Computed values

formula	symmetry	theory	result
MgAgInSe2S	No. 8	r²SCAN	harmonic average of the effective mass of holes over crystal directions 0.900 m_0; VRH shear modulus G 15.18 GPa; modulus of elasticity (Hill average) 41.57 GPa; mixing energy relative to MgAgInSe3 and MgAgInS3 in the Cm structure 11.83 meV/atom; νH 0.369; polycrystalline P-wave velocity 3.979 km/s
Ba2Cd4P2SbAs	I4mm	mTASK	harmonic average of the effective mass of holes over crystal directions 0.407 m_0